Formula & Symmetry & Functional & Shear modulus [GPa] & Young's modulus of elasticity [GPa] & Poisson ratio (ν) & Density [g/cm3] & Modulus of hydrostatic compression [GPa] & Universal anisotropic index \\
\hline
Pd3Nb2S8 & Pbam, #55 & r2SCAN & 21.2 & 50.7 & 0.19 & 4.67 & 23.3 & 2.2 \\